Formula & Space group & Functional & Wavelength of the dip in reflectivity [nm] & Reflectance at the dip [%] \\
\hline
trigonal Al2C2Ta3Ti & P3m1 & r2SCAN meta-GGA & 520 & 42 \\
tetragonal Cu2Ga2PdPtTi2 & P-4m2 & r2SCAN meta-GGA & 510 & 41 \\